We ran r²SCAN on NiAs-type CoSb in P6₃/mmc and found that its states at Fermi level with spin-orbit coupling is 0.50 per eV per atom.